Simulation summary

r2SCAN+rVV10 gives IrP3(110) covered by TaSi2(10-10) a minimum interfacial distance of 2.28 Å and an interfacial dipole of -1.13 eV. r2SCAN+rVV10 predicts that Tl2RhCl6 (R-3) has a main component V_zz of the EFG tensor at Tl of 1.90 ×10²¹ V/m², an EFG asymmetry (Tl) of 0.00, a main component V_zz of the EFG tensor at Rh of -1.02 ×10²¹ V/m², an EFG asymmetry (Rh) of 0.00, a main component V_zz of the EFG tensor at Cl of 17.2 ×10²¹ V/m² and an EFG asymmetry (Cl) of 0.04. r2SCAN+rVV10 predicts that GaAs(111)B covered by Sc5Ge3(0001) has a minimum interfacial distance of 2.50 Å and an interfacial dipole of -1.66 eV. DFT (r2SCAN) predicts that MgTi4O3 (R-3m) has an E_compound − E_competing phases of 32 meV/atom and a total density of states (TDOS) at E_F of 0.27 per eV per atom. DFT (r2SCAN) predicts that Hf3 Mn2 S8 (No. 12) has a slope of E_g versus pressure of -49.4 meV/GPa, a calculated dE_g/d ln V of 2.79 eV, a calculated logarithmic volume derivative of the minimum direct bandgap of 2.63 eV, a volume scaling exponent of the magnetic moment of 0.13 and a B of 56.4 GPa. DFT (r2SCAN) gives Mo1 O6 Sr2 Zn1 (No. 225) an energy spacing of the two uppermost valence bands of 0.00 eV. a hydrogen-like model (on r2SCAN+rVV10's band mass) predicts that H(i) in indium(III) selenide (In2Se3) (No. 160) (remark: a hydrogen-like estimate) has a donor transition level below the conduction band minimum of 0.01 eV and a depth of the defect's deepest level from the nearer band edge of 0.01 eV. DFT (r2SCAN) predicts that Co1 Mo2 S4 (No. 15) has a C11 of 207 GPa, a C12 of 59.2 GPa, a C13 of 58.1 GPa, a C22 of 240 GPa, a C23 of 63.3 GPa and a C33 of 145 GPa. PET-MAD-S 1.6 (machine-learned potential) gives Al1 As1 In3 N2 P1 (No. 1) (remark: without LO-TO splitting) a maximum zone-center phonon frequency (no LO-TO splitting) of 633 1/cm. DFT (PBEsol) predicts that wurtz-stannite copper zinc silicon sulfide has a frequency of the lowest Γ-point optical mode (negative values denote imaginary frequencies) of 63.34 1/cm, a ⟨ε_∞⟩ of 7.692 and a long-wavelength refractive index n_∞ averaged over polarisation directions of 2.773. DFT (r2SCAN) predicts that Ac1 H6 Pd4 (No. 1) has an occupation n_1s per H atom of 1.1 and a hydrogen 1s band centre (filled states only, Fermi level at zero) of -6.27 eV. DFT (PBEsol) gives Al4 Ge1 Pt1 (No. 123) a B_0 of 104 GPa.